{"formula": "ordered Hg₀.₈Cd₀.₂Se₀.₄Te₀.₆", "sg": "No. 44", "case": "+1% biaxial strain parallel to (010)", "xc": "PBEsol", "lowest ω_opt(Γ) (< 0 if imaginary) [cm⁻¹]": 17.99}
{"formula": "gold copper bromide AuCuBr₆", "sg": "No. 148", "xc": "SG4", "lowest ω_opt(Γ) (< 0 if imaginary) [cm⁻¹]": 36.57}
{"formula": "tin tantalum niobium oxide SnTaNbO₆", "sg": "No. 8", "case": "-0.5% biaxial strain parallel to (001)", "xc": "SevenNet-l3i5 (machine-learned potential)", "lowest ω_opt(Γ) (< 0 if imaginary) [cm⁻¹]": -68.70}
{"formula": "lithium lanthanum arsenide Li₃LaAs₂", "sg": "No. 164", "xc": "SevenNet-l3i5 (machine-learned potential)", "lowest ω_opt(Γ) (< 0 if imaginary) [cm⁻¹]": 92.70}
{"formula": "ordered Hf₀.₅Ti₀.₅Mn₂", "sg": "No. 216", "xc": "PBEsol", "lowest ω_opt(Γ) (< 0 if imaginary) [cm⁻¹]": 146.0}
{"formula": "SbGaF6", "sg": "R-3", "case": "on the lattice of SbAlF6", "xc": "HSE06", "lowest ω_opt(Γ) (< 0 if imaginary) [cm⁻¹]": 92.56}
{"formula": "ordered In₀.₈Ga₀.₂As₀.₂P₀.₈", "sg": "No. 44", "xc": "PBEsol", "lowest ω_opt(Γ) (< 0 if imaginary) [cm⁻¹]": 45.76, "average lattice thermal conductivity at 300 K [W/m·K]": 20.45, "mean phonon thermal conductivity κ_ph at 300 K, excluding phonon-isotope scattering [W/m·K]": 20.61}
{"formula": "Sn7Ge", "sg": "Cm", "case": "at 6 GPa", "xc": "r2SCAN", "lowest ω_opt(Γ) (< 0 if imaginary) [cm⁻¹]": 15.61}